Computed values

compound; space group; method; result
delafossite CuInO2; -; r2SCAN; "unit cell volume (hexagonal axes) 164.0 Å³; number of formula units Z 3"
AgAlMg2S4; I-4, No. 82; r2SCAN; "conventional cell volume 351.4 Å³; number of formula units Z 2"
AlCo4Ni3; P4/mmm, No. 123; MS0; unit cell volume (8 atoms) 88.19 Å³
ordered Co2In0.5Ga0.5; P-6m2, No. 187; LDA; unit cell volume (6 atoms) 71.50 Å³
ordered Ca0.5Sr0.5ZrO3; Pmm2, No. 25; MACE-MPA-0 (machine-learned potential); "volume of the unit cell 149.0 Å³; number of atoms in the cell 10"
Ag2BaTe2; C2/m, No. 12; r2SCAN; "unit-cell volume 313.6 Å³; number of formula units Z 2; volume per atom 31.36 Å³"
RuIr2; Pnma; HSE06; "cell volume V 164.6 Å³; number of atoms in the cell 12; volume per atom 13.72 Å³"
AlPZr3; Cmcm, No. 63; PET-MAD-S 1.6 (machine-learned potential); "unit cell volume 412.5 Å³; number of formula units Z 4"